PtGeSe (Pca21) / r²SCAN / dE_g/dP 27.1 meV/GPa / calculated volume deformation potential of the band gap aV -3.62 eV / calculated dE_g^dir/d ln V -4.74 eV / hydrostatic bulk modulus 134 GPa
NaReCl6 (C2/m, No. 12) / r²SCAN+rVV10 / magnetic moment 0.00 μB/atom
CsTlWCl6 (P312) / r²SCAN+U+rVV10 / me* (∥ ab) 8.4 m_0
Sr2Mn2OSe2F2 (I4/mmm) / r²SCAN / average manganese spin moment with its induced spin polarisation included 5 μB
C12H7FeNO3S3 (P2_1, No. 4) / r²SCAN+rVV10 / C 2p PDOS per atom integrated over occupied states 2.6 / occupied C 2p band center relative to the valence band maximum -5.97 eV / O 2p PDOS per atom integrated over occupied states 4.4 / occupied O 2p band center relative to the valence band maximum -7.16 eV / S 3p PDOS per atom integrated over occupied states 3.9 / occupied S 3p band center relative to the valence band maximum -4.02 eV
lithium niobate-type MgTiO3 / MACE-MPA-0+D3(BJ) (machine-learned potential) / GH 81.29 GPa / isotropic Young's modulus in the Voigt–Reuss–Hill (VRH) scheme 209.1 GPa / elastic constant C11 307.6 GPa / elastic constant C12 122.7 GPa / elastic constant C13 91.58 GPa / elastic constant C33 252.6 GPa
BaCaGaGeN (P2_1/m, No. 11) / r²SCAN / N quadrupolar coupling constant CQ (absolute value) 1.08 MHz / highest nuclear quadrupole resonance frequency of nitrogen 1.01 MHz
TaAuZn (P4/nmm, No. 129) / r²SCAN / g(EF) 0.36 per eV per atom
Ga7AlAs8 (F-43m), interstitial H / r²SCAN with HSE06 band edges / transition level ε(+/-) measured from the VBM 0.79 eV / transition level ε(+/-) measured down from the CBM 0.68 eV
K3Cu3P2 (R-3m, No. 166), at a temperature of 300 K / r²SCAN / lattice contribution to the thermal conductivity 1.2 W/mK / isotope-pure lattice thermal conductivity (LTC) 1.2 W/mK / lattice thermal conductivity of a polycrystal with 100 nm grains 1.0 W/mK / lattice contribution to the thermal diffusivity 0.70 mm²/s / heat capacity at constant volume (Cv) 1.69 MJ/(m³ K) / heat-capacity-weighted mean anharmonic linewidth relative to frequency (%) 3.7
Cu3ScS3 (R-3), holes / r²SCAN + SOC (remark: The undoped crystal's own electrons and holes change the coefficient by 10 μV/K or more up to 10¹⁸ per cm³ at 900 K, and the second set's often at heavier doping and lower temperature too. Those values hang on the gap, and on giving electrons and holes the same relaxation time. r2SCAN usually makes a gap too narrow. HSE06 gives these bands a gap of 1.95 eV) / maximum power factor divided by relaxation time at 300 K with a Seebeck coefficient magnitude of at least 100 μV/K 15 ×10¹⁰ W/(m K² s)
gamma-Ni2SiO4, temperature: 300 / Boltzmann equation in PET-OMat, on a structure that the potential relaxed and DFT didn't (remark: without scattering by spins) / MLIP-based phonon thermal conductivity in the b direction at 300 K from Boltzmann transport theory 24.67 W/mK / c-axis κ_lat at 300 K from Boltzmann transport with a machine-learned force field 24.67 W/mK
Nb6GaSb (Pm-3, No. 200) / r²SCAN / optical absorption per unit volume of a small spherical particle in water between 400 and 700 nm 11 μm²/μm³ / optical absorption per unit volume of a small spherical particle in water between 700 and 1350 nm 4.0 μm²/μm³
CsMnBr3 (P63/mmc) / BEEF-vdW (remark: in its own antiferromagnetic order) / magnetic moment 0.00 μB/atom
SiGeCl4 (Pmn2_1, No. 31) / r²SCAN+D3(BJ) / maximum phonon frequency at Γ (simulation cell) 609.9 1/cm / mixing enthalpy with respect to Pnma SiCl2 and Pnma GeCl2 0.260 meV atom⁻¹
FrSeF6 (R-3m, No. 166) / r²SCAN / Vzz at the Fr nucleus 2.39 ×10²¹ V/m² / quadrupole asymmetry parameter for francium 0.12 / Vzz at the Se nucleus -0.23 ×10²¹ V/m² / quadrupole asymmetry parameter for selenium 0.00 / Vzz at the F nucleus 20.5 ×10²¹ V/m² / quadrupole asymmetry parameter for fluorine 0.05